DFT results

| formula | space group | theory | remark | result |
|---|---|---|---|---|
| Ta2LaSrO3N3 | P1 | r²SCAN | signs depend on the cell's orientation | piezoelectric stress coefficient (e21) 0.72 C/m²; piezoelectric stress coefficient (e22) 1.33 C/m²; piezoelectric stress coefficient (e23) -0.62 C/m²; piezoelectric stress coefficient (e24) 1.67 C/m²; piezoelectric stress coefficient (e25) 0.31 C/m²; piezoelectric stress coefficient (e26) 1.84 C/m² |
| SnO | P212121 | r²SCAN | signs depend on the cell's orientation | piezoelectric stress coefficient (e14) -0.19 C/m²; piezoelectric stress coefficient (e25) -0.38 C/m²; piezoelectric stress coefficient (e36) -0.12 C/m² |
| V3O4F2 | Pmn21 | PBEsol+U | signs depend on the cell's orientation | piezoelectric stress coefficient (e15) -0.26 C/m²; piezoelectric stress coefficient (e24) -0.12 C/m²; piezoelectric stress coefficient (e31) 0.29 C/m²; piezoelectric stress coefficient (e32) 0.05 C/m²; piezoelectric stress coefficient (e33) -0.10 C/m² |
| Sc2(SeO3)3·3H2O | R3c | r²SCAN | signs depend on the cell's orientation | piezoelectric stress coefficient (e15) 0.10 C/m²; piezoelectric stress coefficient (e22) -0.18 C/m²; piezoelectric stress coefficient (e31) 0.22 C/m²; piezoelectric stress coefficient (e33) 0.71 C/m² |